YBiO3 [Pna2_1]
functional: DFT-PBEsol
conventional cell volume: 301.4 Å³
number of atoms in the cell: 20
volume per atom: 15.07 Å³

K2PtBr4 [P4/mmm]
functional: DFT-PBE
conventional cell volume (Z = 1): 252.0 Å³